Calculated properties

BaCo2Si in P63/mmc
functional: PBEsol
remark: doubtful
cell volume V (Z = 2): 155.5 Å³

alpha-As2Te3 in C2/m
functional: LDA
cell volume V (Z = 4): 534.5 Å³